Calculated properties

| Formula | Symmetry | Method | Result |
|---|---|---|---|
| AgIn₄ | #87 | r²SCAN | interband ε2 at 3 eV 4.8; interband ε2 at 5 eV 1.6 |
| Ni₂RhCu₅ | #55 | r²SCAN | interband ε2 at 0.5 eV 119; interband ε2 at 0.75 eV 99; interband ε2 at 1 eV 67; interband ε2 at 1.25 eV 38; interband ε2 at 1.5 eV 27; interband ε2 at 2 eV 20 |
| Sc5Ga4 | C2/m | r²SCAN | interband ε2 at 0.5 eV 52; interband ε2 at 0.75 eV 50; interband ε2 at 1 eV 47; interband ε2 at 1.25 eV 28; interband ε2 at 1.5 eV 19; interband ε2 at 2 eV 12 |
| Ca₃Cu₂Ga₇ | #166 | r²SCAN | interband ε2 at 0.5 eV 88; interband ε2 at 0.75 eV 49; interband ε2 at 1 eV 38; interband ε2 at 1.25 eV 36; interband ε2 at 1.5 eV 26; interband ε2 at 2 eV 19 |